Computed values

Compound & Theory & Remark & Hole barrier [eV] \\
\hline
crystalline NbTaC$_{2}$ on hafnium silicate, interfacial oxygen 2 nm⁻² & r²SCAN with HSE06 band edges & a learned potential made the glass; doubtful & 3.572 \\
crystalline Ta$_{3}$Os on hafnium silicate, interfacial oxygen 4.5 nm⁻² & r²SCAN with HSE06 band edges & a learned potential made the glass; doubtful & 4.319 \\
monolayer BiOI on PtTe & r²SCAN+rVV10 with HSE06 band edges & this method failed a lab check: a barrier's change between two contacts, against spectra & 2.08 \\
amorphous Hf0.5Si0.5O1.71N0.19 on 4H-SiC & r²SCAN with hybrid band edges & a learned potential made the glass & 1.919 \\
crystalline Ir3Au on amorphous ZrO2 with 4.5 O/nm² between them & r²SCAN with HSE06 band edges & a learned potential made the glass; doubtful & 2.23 \\
Ta3In on amorphous Al2O3 & r²SCAN with HSE06 band edges & a learned potential made the glass; doubtful & 4.27 \\
PbTa on alumina & r²SCAN with HSE06 band edges & a learned potential made the glass; doubtful & 4.045 \\
crystalline TiZrN2 on amorphous ZrO2 with 2 O/nm² between them & r²SCAN with HSE06 band edges & a learned potential made the glass; doubtful & 3.751 \\
iron monoantimonide on hafnium silicate & r²SCAN with HSE06 band edges & a learned potential made the glass; doubtful & 3.981 \\
Ti$_{0.8}$Y$_{0.2}$O$_{1.9}$/ML tungsten diselenide interface & r²SCAN with hybrid band edges & a learned potential made the glass; this method failed its lab check & 2.912 \\
largely disordered HfPt on alumina, interfacial oxygen 7 nm⁻² & r²SCAN with HSE06 band edges & a learned potential made the glass; doubtful & 4.284 \\
Co3Rh on amorphous HfO2 & r²SCAN with HSE06 band edges & a learned potential made the glass; doubtful & 3.536 \\
crystalline MoVN$_{2}$ on alumina & r²SCAN with HSE06 band edges & a learned potential made the glass; doubtful & 4.559 \\
Fe3Cr on amorphous HfO2 & r²SCAN with HSE06 band edges & a learned potential made the glass; doubtful & 3.696 \\
CaHf on alumina & r²SCAN with HSE06 band edges & a learned potential made the glass; doubtful & 5.06 \\
crystalline Zr3NbN4 on amorphous HfO2 with 7 O/nm² between them & r²SCAN with HSE06 band edges & a learned potential made the glass; doubtful & 3.273 \\